Computed values

| formula | symmetry | theory | cell volume V [Å³] | number of formula units Z |
|---|---|---|---|---|
| monoclinic SnGeSb4Te8 | Cm, monoclinic | PBE+D3(BJ) | 868.5 | 2 |